Within r²SCAN+U+rVV10, CuO5Si2 in Pbam (remark: the magnetic order is undecided) is found to have a net moment of 1.00 μB/formula unit.
Within r²SCAN, O4PaTl in P4/nbm is found to have a net moment of 0.00 μB/formula unit.
LiScCo4 in F-43m was studied in r²SCAN, where its net moment equals 5.75 μB/formula unit.
Within r²SCAN+rVV10, Cs2ReCl2F4 in C2/m is found to have a net moment of 0.00 μB/formula unit.
Bi5CoFe4O15 in R3c was studied in r²SCAN, where its net moment equals 0.00 μB/formula unit.
Cl6K2LiW in Fm-3m was studied in r²SCAN+rVV10, where its net moment equals 0.00 μB/formula unit.
Within r²SCAN, BiLiLu2O6 in P21/c is found to have a net moment of 0.00 μB/formula unit.
HMgNa3O8P2 in P-1 was studied in HSE06, where its net moment equals 0.00 μB/formula unit.
Within PBEsol, Cr5NiS8 in P-1 (remark: not the ground state) is found to have a net moment of 11.37 μB/formula unit.
TlI-type AgCl in Cmcm was studied in r²SCAN, where its net moment equals 0.00 μB/formula unit.
Tl2BaSnSe4 in P-421c was studied in r²SCAN+rVV10, where its net moment equals 0.00 μB/formula unit.
GdHOS in P21/m was studied in r²SCAN+rVV10, where its net moment equals 0.00 μB/formula unit.
B6Ni2O11 in C2 was studied in r²SCAN+U, where its net moment equals 0.00 μB/formula unit.
Ge2Se5 in I4/mcm was studied in r²SCAN+rVV10, where its net moment equals 0.00 μB/formula unit.
CdMgO3Zn in Cm was studied in r²SCAN, where its net moment equals 0.00 μB/formula unit.
Ta11V2Fe6Co7 in R-3m was studied in PBE (remark: another spin order may be lower), where its net moment equals 9.46 μB/formula unit.
Within r²SCAN, α-AlF6Na3 is found to have a net moment of 0.00 μB/formula unit.
SiTiY in P4/nmm was studied in r²SCAN+rVV10, where its net moment equals 0.21 μB/formula unit.
RbAuI2 in C2/m was studied in r²SCAN+rVV10, where its net moment equals 0.00 μB/formula unit.
Within HSE06+D3, AuCd2GaTe4 in I-42m is found to have a net moment of 0.00 μB/formula unit.
Mn3FeRh2 in P4/mmm was studied in r²SCAN+SOC (remark: another spin order may be lower), where its net moment equals 15.19 μB/formula unit.
Cs3Zn2CoF9 in R-3m was studied in r²SCAN+U, where its net moment equals 3.0 μB/formula unit.
AcInO6Pu in P-31c was studied in r²SCAN+U, where its net moment equals 2.00 μB/formula unit.
Within r²SCAN, Na2PdSe2 in Cmcm is found to have a net moment of 0.00 μB/formula unit.
Cu2In2MnO16V4 in C2/m was studied in r²SCAN+U (remark: the magnetic order is undecided), where its net moment equals 3.0 μB/formula unit.
Ba2GeSe4 in P21/m was studied in r²SCAN+rVV10, where its net moment equals 0.00 μB/formula unit.
Within r²SCAN, C2CaNa2O6 in P1 is found to have a net moment of 0.00 μB/formula unit.
Within r²SCAN, AuLa2Rh2 in P4/mbm is found to have a net moment of 0.00 μB/formula unit.
GaN in P42/mnm was studied in r²SCAN, where its net moment equals 0.00 μB/formula unit.
Within r²SCAN, La2MoO6 in P-3c1 is found to have a net moment of 0.00 μB/formula unit.
KPb4Pt3 in R-3m was studied in r²SCAN, where its net moment equals 0.00 μB/formula unit.
Mn3Ni3O8 in R-3m was studied in PBE+U (remark: another spin order may be lower), where its net moment equals 17.00 μB/formula unit.